Simulation summary

With DFT-PBEsol, we obtain for Y2NiTe6 [Amm2] a magnetic moment of 0.00 Bohr magnetons per atom.
With DFT (r2SCAN), we obtain for ordered Mg$_{0.25}$Hg$_{0.5}$Zn$_{0.25}$S [I$\bar{4}$] a formation energy of -0.75 eV per atom.
With DFT (r2SCAN), we obtain for beta-BiAsO$_{4}$ a DOS effective mass of electrons m$_{de}$ of 1.59 m_0, a smallest principal value of the conduction-band effective mass tensor of 0.56 m_0, an effective electron mass m$_{n}$* in the direction of largest mass of 0.70 m_0, an energy separation to the next conduction band at the CBM of 1.48 eV, a valence-band DOS effective mass of 3.01 m_0 and a m$_{h}$* along the lightest direction of 1.18 m_0.
With r2SCAN+rVV10, we obtain for Rb$_{2}$AgInBr$_{6}$ [Fm$\bar{3}$m] an electron effective mass m* of 0.21 m_0.
Calculations on hexagonal NiSe [P63/mmc] with DFT (r2SCAN) yield an electron-phonon resistivity at 300 K of 31.2 micro-ohm cm.
With r2SCAN+U, we obtain for Cs4Mn3V4O15 [R-3] a formation energy of -2.33 eV per atom.
With hybrid DFT (HSE06), we obtain for H2O [Cmc21] a calculated minimum direct band gap of 7.56 eV. Measurements on H2O (ice, P63/mmc) find an optical gap of 7.4 eV (ultraviolet absorption edge).
With DFT (r2SCAN), we obtain for CsAu3 [R-3m] a width of the photon-energy interval showing hyperbolic behaviour of 1.24 eV, a C*$_{ab}$ of 4, a L* value of 74, a CIELAB a* of 3, a b* of 2 and a plasma energy (minimum over polarisation directions) of 2.16 eV.
With DFT-PBE, we obtain for chalcopyrite ZnSiN$_{2}$ a magnetic moment of 0.00 Bohr magnetons per atom.
Calculations on BaIn$_{2}$Al$_{2}$ [I4/mmm] with DFT-PBEsol yield a square-wire resistivity ρ (w = 8 nm, T = 300 K) of 42.6 micro-ohm cm.
Calculations on ArSi$_{2}$O$_{4}$ [F$\bar{4}$3m] with DFT (r2SCAN) yield a theoretical density of 2.57 g cm⁻³, an energy relative to competing phases of 71 meV per atom and an energy of cohesion of 5.48 eV per atom.
Calculations on LaCrIrO6 [P312] with DFT (r2SCAN) yield an atomic volume of 13.1 Å³ per atom.